DFT results

With DFT-HSE06, we obtain for rhombohedral Nb<sub>2</sub>O<sub>8</sub>Sr<sub>3</sub> (R-3m) a unit cell volume (hexagonal axes) of 616.3 Å³ and a number of formula units Z of 3.